compound & space group & case & method & remark & result & measured \\
\hline
MoFe$_{3}$Pt$_{12}$ & P4/mmm & - & DFT (r2SCAN) & - & net magnetization 0.038 T; spin polarisation at the Fermi level 12 % & - \\
Tb$_{5}$Tl$_{3}$ & P6$_{3}$/mcm & - & DFT (r2SCAN) & - & small-sphere absorption in water over the 400–700 nm range 21 μm²/μm³; small-sphere absorption in water over the 700–1350 nm range 5.6 μm²/μm³ & - \\
Na2MgCoF7 & Imma & - & r²SCAN+U & - & shortest Co–F bond length 1.92 Å; shortest Mg–F bond length 1.92 Å; shortest Na–F bond length 2.21 Å & - \\
vanadium monoselenide & P6$_{3}$/mmc & (11$\bar{2}$0) slab, terminated by Se over V, from the bulk band edges & DFT (r2SCAN) & - & surface electron affinity 3.62 eV & - \\
Zn2Si2PAs3 & C2 & +1% biaxial strain in the (001) plane & DFT (r2SCAN) & - & lowest zone-centre optic mode frequency (negative when imaginary) 87.58 cm-1; ⟨ε$_{∞}$⟩ 10.68; polarization-averaged long-wavelength refractive index 3.267 & - \\
zirconium disilicide & Cmcm & at 3 GPa & DFT (r2SCAN) & - & lowest zone-centre optic mode frequency (negative when imaginary) 162.6 cm-1 & - \\
NbMo2O8 & C2/m & - & MACE-MPA-0 (machine-learned potential) & - & mean atomic volume 16.6 Å^3/atom & - \\
Li3NpS4 & P2/c & - & DFT (r2SCAN) & - & B/G ratio 1.81; longitudinal wave velocity 4.09 km/s; transverse sound velocity 2.31 km/s; Debye velocity 2.57 km/s; Debye temperature 287 K; minimum lattice thermal conductivity 0.68 W/m·K & - \\
ZrFeCoP$_{2}$ & I$\bar{4}$m2 & - & DFT (r2SCAN) & - & maximum local spin magnetic moment μ$_{spin}$ within a sphere 1.26 Bohr magnetons & - \\
CsYIn2I4Br2 & P1 & -1% uniaxial strain along [001] & r²SCAN0 & - & calculated min. direct gap 3.999 eV & - \\
CaGe & Cmcm & - & DFT (r2SCAN) & - & density of states at the Fermi energy 0.39 per eV per atom & - \\
PrIrGe & Pnma & - & DFT (r2SCAN) & - & plasma frequency 2.32 eV; Fermi-surface rms average of v$_{F}$ 3.36 ×10⁵ m/s; interconnect figure of merit ρλ 33.0 ×10⁻¹⁶ Ω m²; minimum unscreened plasma frequency 2.04 eV; ω$_{p}$,max 2.63 eV; ρ$_{0λ}$ along the best axis 27.5 ×10⁻¹⁶ Ω m² & - \\
CaHfV$_{2}$O$_{8}$ & I$\bar{4}$m2 & - & DFT (r2SCAN) & - & vibrational contribution to the free energy at 50 K 74 meV per atom; vibrational contribution to the free energy at 100 K 72 meV per atom; vibrational contribution to the free energy at 200 K 64 meV per atom; vibrational contribution to the free energy at 298 K 48 meV per atom; vibrational contribution to the free energy at 600 K -35 meV per atom; vibrational contribution to the free energy at 1000 K -200 meV per atom & - \\
zircon-type ThSiO$_{4}$(110) on a rhombohedral AgInO$_{2}$(01$\bar{1}$2) substrate & - & - & r²SCAN+rVV10 with HSE06 band edges & - & valence band offset of ThSiO$_{4}$ with respect to AgInO$_{2}$ -1.96 eV; conduction band offset of ThSiO$_{4}$ with respect to AgInO$_{2}$ 3.23 eV & - \\
Cs$_{6}$AtBr$_{5}$ & C2/m & - & r²SCAN shifted to the HSE06 gap + SOC & - & refractive index extrapolated to infinite wavelength 1.66; ε$_{∞}$ 2.75; index of refraction n for 589 nm light 1.69; Δn (long-wavelength limit) 0.001; Δn at 589 nm 0.001; V-number 29 & - \\
CaLaMgZn & F$\bar{4}$3m & - & DFT (r2SCAN) & - & perceptual lightness L* 85; a* (CIELAB colour) -12; CIELAB yellow-blue coordinate b* 10; metric chroma C*$_{ab}$ 16 & - \\
RuPtP & Pnma & - & DFT (r2SCAN) & - & plasma frequency 4.82 eV; Fermi-surface rms average of v$_{F}$ 6.49 ×10⁵ m/s; interconnect figure of merit ρλ 14.3 ×10⁻¹⁶ Ω m²; minimum unscreened plasma frequency 4.42 eV; ω$_{p}$,max 5.04 eV; ρ$_{0λ}$ along the best axis 12.7 ×10⁻¹⁶ Ω m² & - \\
Sr$_{2}$Pd$_{3}$O$_{8}$ & R$\bar{3}$m & at 600 K & DFT (r2SCAN) & - & lattice thermal conductivity κ$_{L}$ of an individual 100 nm crystallite along the a axis 7.2 W/m·K; grain-interior phonon thermal conductivity parallel to b at 100 nm grain size 7.2 W/m·K; lattice thermal conductivity along the c axis within a single 100 nm grain 4.3 W/m·K & - \\
CaLaNiIr & Amm2 & - & DFT (r2SCAN) & - & shear modulus G 25.5 GPa; elastic modulus 66.2 GPa; Poisson's ratio σ 0.30; D$_{calc}$ 7.75 g/cc; bulk modulus 54.3 GPa; A^U 0.35 & - \\
Ba2Ni5Ge4 & C2/m & - & DFT (r2SCAN) & - & Tc with μ* = 0.10 2.3 K; Tc with μ* = 0.16 1.0 K & - \\
YPtGe & Imm2 & - & DFT (r2SCAN) & - & mean atomic volume 19.4 Å^3/atom & - \\
Ba3RhO6 & C2/m & - & DFT (r2SCAN) & - & formation energy relative to the convex hull 43 meV per atom; E$_{coh}$ 4.96 eV atom⁻¹; D$_{calc}$ 6.08 g/cc & - \\
NiAuIn$_{2}$ & P4/mmm & at 10 GPa & DFT-PBEsol & without LO-TO splitting & ω$_{max}$(Γ) 189 cm-1 & - \\
Zr$_{4}$GaSi & I422 & - & DFT (r2SCAN) & - & shear modulus G 78.0 GPa; elastic modulus 193 GPa; Poisson's ratio σ 0.23; D$_{calc}$ 6.44 g/cc; bulk modulus 120 GPa; A^U 0.24 & - \\
Mo3C2 & C2/m & - & DFT (r2SCAN) & - & E$_{f}$ -0.04 eV atom⁻¹ & Mo3C2 (phase not stated): formation enthalpy = -64 kJ/mol \\
thallium tantalum selenide & I$\bar{4}$3m & - & r²SCAN+rVV10 and r²SCAN & - & wavenumber ν̃ of the most intense IR line 60 cm-1; highest infrared intensity among the vibrational modes 472 km/mol; total infrared intensity 1028 km/mol; frequency of the highest polar LO mode 284 cm-1 & - \\
Sr$_{4}$GeTe$_{5}$ & I4/mmm & on the lattice of Sr4SnTe5 & DFT-PBEsol & - & lowest zone-centre optic mode frequency (negative when imaginary) -121.7 cm-1 & - \\
Ir$_{4}$N & Pm$\bar{3}$m & - & optB86b-vdW & - & compression modulus 317 GPa & - \\
Ag2Zn3Al & R-3m & - & PET-MAD-S 1.6 (machine-learned potential) & - & lowest zone-centre optic mode frequency (negative when imaginary) 28.42 cm-1 & - \\
Nb$_{5}$B$_{6}$ & Cmmm & - & DFT (r2SCAN) & - & small-sphere absorption in water over the 400–700 nm range 14 μm²/μm³; small-sphere absorption in water over the 700–1350 nm range 5.3 μm²/μm³ & - \\
Mo$_{2}$CAs & Pmm2 & - & DFT-PBEsol & - & E$_{f}$ -0.02 eV atom⁻¹ & - \\
Hf$_{6}$PdCu & I4/mmm & - & DFT (r2SCAN) & - & unscreened Drude ħω_p 3.10 eV; unscreened plasma energy (minimum over polarisation directions) 2.88 eV; energy of the lowest plasmon mode 15.64 eV; plasmonic quality factor −ε$_{1}$/ε$_{2}$ at 633 nm 0.26; α$_{s}$ (opaque sample) 38 %; daylight transmittance of a 10 nm film 21 % & - \\